Computed values

| formula | space group | functional | result |
|---|---|---|---|
| L12-ordered Pt₃Co | - | HSE12s | cell volume V (4 atoms) 59.03 Å³ |
| Nb₂TaLiNa₂O₆ | R3m | r²SCAN | cell volume V (hexagonal axes, Z = 3) 384.8 Å³; volume per atom 10.69 Å³ |
| ZrSi2C3 | P3m1 | r²SCAN+rVV10 | cell volume V (6 atoms) 68.45 Å³ |
| MoNbSi₄C₆ | Pmm2 | MACE-MPA-0 (machine-learned potential) | cell volume V 136.3 Å³; number of atoms in the cell 12 |
| lead germanide PbGe | P6₃mc | r²SCAN | cell volume V 127.4 Å³; number of formula units Z 2 |
| BaScNi2Si2 | P4mm | GGA-PBEsol | cell volume V (Z = 1) 116.9 Å³ |
| CuAu-ordered Ga₀.₅Al₀.₅N | - | WC | cell volume V 44.66 Å³; number of atoms in the cell 4; volume per atom 11.17 Å³ |
| PtZn2Ga | P4/mmm | HISS | cell volume V (Z = 1) 59.50 Å³ |